| compound | space group | system | method | maximum distance from S to its first-shell neighbors [Å] | mean transverse normal strain [%] |
|---|---|---|---|---|---|
| Pb2Na2S3 | C2/m, monoclinic | uniaxial [001] strain of +1.5% | r²SCAN | 3.058 | -0.349 |